{"compound": "trigonal Cr2RhTe6", "space_group": "No. 162", "method": "r2SCAN+rVV10", "magnitude of the Cr spin magnetic moment with spin-orbit coupling [μB]": 3.03}
{"compound": "orthorhombic SrCuCrTe3", "space_group": "No. 63", "method": "r2SCAN+rVV10", "magnitude of the Cr spin magnetic moment with spin-orbit coupling [μB]": 3.37, "net spin moment with SOC [μB per formula unit]": 3.09}